Compound & Symmetry & Method & Remark & Result \\
\hline
Nb2Co8NiGa & P3m1 & PBEsol & - & unit cell volume 139.5 Å³; number of formula units Z 1 \\
RePN4 & I-4 & r²SCAN+rVV10 & - & unit cell volume (12 atoms) 216.6 Å³ \\
Zn16MnSc2 & R3m & r2SCAN & - & unit cell volume (hexagonal axes, 57 atoms) 853.9 Å³ \\
Sc & Im-3m & PBEsol & - & unit cell volume (2 atoms) 47.28 Å³ \\
Sr2AlSiBO7 & P21 & r2SCAN & - & unit cell volume (24 atoms) 295.2 Å³ \\
Li2FePd3 & Cmmm & r2SCAN & - & unit cell volume 319.7 Å³; number of formula units Z 4 \\
Cs4Zn2SnSi & Amm2 & PBEsol & - & unit cell volume 620.9 Å³; number of formula units Z 2 \\
NpCuRbS3 & Cmcm & r2SCAN & - & unit cell volume (24 atoms) 600.7 Å³; volume per atom 25.03 Å³ \\
In3CoBa & Pm-3m & SevenNet-0 (machine-learned potential) & - & unit cell volume (Z = 1) 132.2 Å³; volume per atom 26.45 Å³ \\
Al2HfMoO8 & Cm & PET-OMat-S+D3(BJ) (machine-learned potential) & - & unit cell volume (Z = 2) 288.4 Å³ \\
Co4KO8 & P21/c & r2SCAN & - & unit cell volume 512.2 Å³; number of atoms in the cell 52 \\
PtO2 & P-31m & r2SCAN & - & unit cell volume 96.12 Å³; number of formula units Z 3; volume per atom 10.68 Å³ \\
Cs2YGaBr6 & R-3 & r²SCAN+rVV10 & - & unit cell volume (hexagonal axes, 30 atoms) 1114 Å³; volume per atom 37.14 Å³ \\
Mo2AlRbO8 & P-3m1 & r²SCAN+rVV10 & - & unit cell volume (12 atoms) 194.4 Å³ \\
Pt2FeV & P4/mmm & r2SCAN & - & unit cell volume 56.52 Å³; number of formula units Z 1; volume per atom 14.13 Å³ \\
VRuO4 & Cmmm & CHGNet 0.3.0 (machine-learned potential) & doubtful: it relaxed to a cell whose proportions differ from the given one's by over 8% & unit cell volume 127.9 Å³; number of atoms in the cell 12 \\